DFT results

Q: What does r2SCAN+rVV10 give for melt-quenched amorphous GeTeSe (atomic ratio Ge:Te:Se = 36:35:29) (remark: a learned potential made the glass; its conductivities tend to be high)?
A: The Cahill-Pohl minimum thermal conductivity at 300 K is 0.28 W/(m K), the Cahill-Pohl minimum thermal conductivity at high temperature is 0.28 W/(m K), the longitudinal speed of sound is 2.37 km/s and the transverse speed of sound is 1.32 km/s.

Q: What does r2SCAN+rVV10 give for melt-quenched amorphous Si29.4Al3.1Sr2.1O65.5 (remark: a learned potential made the glass)?
A: The Cahill-Pohl minimum thermal conductivity at 300 K is 1.0 W/(m K), the Cahill-Pohl minimum thermal conductivity at high temperature is 1.2 W/(m K), the longitudinal speed of sound is 5.68 km/s and the transverse speed of sound is 3.44 km/s.

Task: estimate the r2SCAN+rVV10 result for amorphous Ti88Ta12 oxide (remark: a learned potential made the glass).
Answer: Cahill-Pohl minimum thermal conductivity at 300 K 1.1 W/(m K), Cahill-Pohl minimum thermal conductivity at high temperature 1.3 W/(m K), longitudinal speed of sound 5.91 km/s and transverse speed of sound 3.16 km/s

Task: estimate the r2SCAN+rVV10 result for melt-quenched amorphous Zr21.2Hf10.8La1.7O66.4 (remark: a learned potential made the glass).
Answer: Cahill-Pohl minimum thermal conductivity at 300 K 0.97 W/(m K), Cahill-Pohl minimum thermal conductivity at high temperature 1.1 W/(m K), longitudinal speed of sound 5.37 km/s and transverse speed of sound 2.68 km/s

Task: estimate the r2SCAN+rVV10 result for an amorphous solid of 14.7% Na2O, 16.2% K2O, 18.4% BaO, 50.7% P2O5 by moles (remark: a learned potential made the glass).
Answer: Cahill-Pohl minimum thermal conductivity at 300 K 0.70 W/(m K), Cahill-Pohl minimum thermal conductivity at high temperature 0.74 W/(m K), longitudinal speed of sound 3.93 km/s and transverse speed of sound 2.04 km/s

Q: What does r2SCAN+rVV10 give for melt-quenched amorphous Ti9.6Nb8.6Zr7.7Si6.1O68.1 (remark: a learned potential made the glass)?
A: The Cahill-Pohl minimum thermal conductivity at 300 K is 1.0 W/(m K), the Cahill-Pohl minimum thermal conductivity at high temperature is 1.2 W/(m K), the longitudinal speed of sound is 5.51 km/s and the transverse speed of sound is 2.94 km/s.

Q: What does r2SCAN+rVV10 give for melt-quenched amorphous Si20Ge8.6Mg7.1O64.3 (remark: a learned potential made the glass)?
A: The Cahill-Pohl minimum thermal conductivity at 300 K is 0.99 W/(m K), the Cahill-Pohl minimum thermal conductivity at high temperature is 1.1 W/(m K), the longitudinal speed of sound is 5.35 km/s and the transverse speed of sound is 3.12 km/s.

Q: What does r2SCAN+rVV10 give for melt-quenched amorphous Si20.3Na10Zr4.6Ti3.4O61.7 (remark: a learned potential made the glass)?
A: The Cahill-Pohl minimum thermal conductivity at 300 K is 0.94 W/(m K), the Cahill-Pohl minimum thermal conductivity at high temperature is 1.1 W/(m K), the longitudinal speed of sound is 5.04 km/s and the transverse speed of sound is 2.98 km/s.

Task: estimate the r2SCAN+rVV10 result for an amorphous solid of 5.0% Ga, 20.0% Ge, 75.0% Se by atoms (remark: a learned potential made the glass; its conductivities tend to be high).
Answer: Cahill-Pohl minimum thermal conductivity at 300 K 0.25 W/(m K), Cahill-Pohl minimum thermal conductivity at high temperature 0.26 W/(m K), longitudinal speed of sound 2.14 km/s and transverse speed of sound 1.18 km/s

Q: What does r2SCAN+rVV10 give for melt-quenched amorphous GaAsTe (atomic ratio Ga:As:Te = 10:16:74) (remark: a learned potential made the glass; its conductivities tend to be high)?
A: The Cahill-Pohl minimum thermal conductivity at 300 K is 0.24 W/(m K), the Cahill-Pohl minimum thermal conductivity at high temperature is 0.25 W/(m K), the longitudinal speed of sound is 2.25 km/s and the transverse speed of sound is 1.20 km/s.

Q: What does r2SCAN+rVV10 give for melt-quenched amorphous Sn16.1In14.2Zn8.1O61.6 (remark: a learned potential made the glass)?
A: The Cahill-Pohl minimum thermal conductivity at 300 K is 0.93 W/(m K), the Cahill-Pohl minimum thermal conductivity at high temperature is 1.0 W/(m K), the longitudinal speed of sound is 5.13 km/s and the transverse speed of sound is 2.54 km/s.